First-principles data

| Crystal | Space group | Theory | Result |
|---|---|---|---|
| Co3NiGeSi3 | R3 | DFT-PBE | conventional cell volume (hexagonal axes, 24 atoms) 273.5 Å³; volume per atom 11.40 Å³ |
| YOs2 | Fd-3m | DFT-r2SCAN | unit cell volume (Z = 8) 429.6 Å³ |